Simulation summary

B4 Cu1 O10 Tm2 (P21/c, No. 14), 300 K
functional: r²SCAN
50% thermal conductivity accumulation frequency: 65 cm-1
90% thermal conductivity accumulation frequency: 298 cm-1

Na2Gd2MgSi4O12F2 (P21/c)
functional: r²SCAN
square root of the a-axis mean-square displacement of Na at 298 K: 0.138 angstrom
square root of the b-axis mean-square displacement of Na at 298 K: 0.144 angstrom
square root of the c-axis mean-square displacement (MSD) of Na at 298 K: 0.138 angstrom
square root of the a-axis mean-square displacement of Gd at 298 K: 0.070 angstrom
square root of the b-axis mean-square displacement of Gd at 298 K: 0.067 angstrom
square root of the c-axis mean-square displacement (MSD) of Gd at 298 K: 0.070 angstrom

beta-NaFeO2-type zinc germanium nitride (010) surface, d$_{slab}$ = 16.0 Å
functional: LAK
remark: doubtful: it includes the strain energy of another functional's geometry
surface energy σ: 1.86 J/m²

W(110) deposited on lithium niobate-structured LiTaO$_{3}$(10$\bar{1}$0)
functional: r2SCAN+rVV10
remark: this method failed a lab check: a work of adhesion's change between two substrates
work of separation W$_{sep}$: 1.81 J/m²
W$_{ad}$ (capped at 2γ_metal): 1.81 J/m²
contact angle (CA): 122 deg

tetragonal ordered Sn$_{0.25}$Ge$_{0.5}$Si$_{0.25}$ (I$\bar{4}$2d, #122), conduction-band electrons
functional: HSE06 + SOC
(S²σ/τ)_max at T = 300 K subject to abs(S) ≥ 100 μV/K: 21 ×10¹⁰ W/(m K² s)

orthorhombic NiYBaS$_{3}$ (Cmcm, #63)
functional: r²SCAN
E$_{form}$: -1.91 eV per atom

Ba2CrHfO6 (I4/mmm)
functional: r2SCAN+U
E$_{hull}$: 56 meV atom⁻¹
crystallographic density D$_{x}$: 7.56 g/cm^3
formation energy per atom including spin-orbit coupling: -3.145 eV per atom

monolayer PtSSe stacked on monolayer ZrSSe
functional: r2SCAN+rVV10 with HSE06 band edges
band offset CBM(PtSSe) − CBM(ZrSSe): 0.990 eV

monoclinic PtPd$_{8}$As$_{2}$ (C2/m, #12)
functional: r²SCAN
n(Pd 4d) per atom summed over filled states: 9.2
occupied Pd 4d band centre relative to E$_{F}$: -2.87 eV
n(Pt 5d) per atom summed over filled states: 9.1
occupied Pt 5d band centre relative to E$_{F}$: -2.51 eV
n(As 4s) per atom summed over filled states: 1.6
occupied As 4s band centre relative to E$_{F}$: -12.03 eV

orthorhombic Ag$_{2}$SbBS$_{4}$ (Pmn2$_{1}$, #31)
functional: r2SCAN shifted to the HSE06 gap
calculated offset of the absorption onset above the band gap: 0.21 eV
photon energy at which the direct absorption coefficient reaches 10 μm⁻¹: 2.60 eV
α$_{dir}$(589 nm): 0.71 per μm
ideal PCE at 0.5 μm absorber thickness (direct transitions only): 17.9 %

CdZn4Se4S (Imm2), (100) surface, ending in CdZn4Se4S over CdZn4Se4S
functional: r²SCAN
scalar surface stress ½ Tr f (positive if tensile): 0.3 N/m

Sr4TeS3 (R-3m), at 600 K
functional: r2SCAN+rVV10
3rd-order/2nd-order force ratio in percent for thermal displacements with classical statistics: 26
100 × τ$_{4ph}$⁻¹/τ$_{total}$⁻¹ for heat-carrying modes: 13
Wigner coherence term as a percentage of total κ$_{L}$: 7